First-principles data

With DFT-LDA, we obtain for the neutral Al self-interstitial in LaInAl (P31m, trigonal) (periodic cell with 27 atoms) (remark: doubtful: the cells may differ in a second way, such as a distortion that only some of them made, so their differences needn't come from the stated change) a density of states N(E) averaged over approximately E_F ± 0.4 eV of 0.476 states/eV per atom.
With HSE06 hybrid DFT, we obtain for CrWCu2Al2 (P4mm) a density of states N(E) averaged over approximately E_F ± 0.4 eV of 0.261 states/eV per atom and a mixing enthalpy with respect to P4/nmm CrCuAl and P4/nmm WCuAl of -13.90 meV atom⁻¹.